r2SCAN gives HoZnIn (P6_3/mmc, No. 194) a volume of 22 Å³/atom.

HSE06 predicts that Ag2Ni2TeO6 (C2/m, No. 12) has a sizes of the largest moments within atomic spheres (Ni) of 1.70 μB.

r2SCAN predicts that LaRuZn2 (C2/c, No. 15) has a reflectance (450 nm) of 53 %, a reflectance (550 nm) of 57 %, a reflectance (633 nm) of 58 % and a reflectance (650 nm) of 58 %.

r2SCAN gives Sc2MgCu3 (P-3m1) a bulk modulus of 89 GPa.

r2SCAN predicts that AlTiTaO6 (P-31c) has a formation energy of -3.2 eV/atom.

HISS gives Ga substituting for Cr in rock-salt CrN (Fm-3m) (1 in 16) (remark: not the ground state) a density of states within about 0.4 eV of the Fermi level of 0.001 states/eV per atom and a largest spin moment on one atom of 2.679 μB.

PET-OMAD-S (machine-learned potential) predicts that ordered Ge0.625Si0.375 (R3m, No. 160) has a volume of 22 Å³/atom.

PBEsol gives GaAl2PAs2 (I-4m2, No. 119) (+1% uniaxial strain along [001]) a lowest optical phonon at the zone centre (negative if imaginary) of 79.87 cm⁻¹, a mean lattice thermal conductivity at 300 K of 28.31 W/(m K), a lattice thermal conductivity across the c axis at 300 K of 31.32 W/(m K) and a mean lattice thermal conductivity at 300 K with a single isotope of each element of 28.71 W/(m K).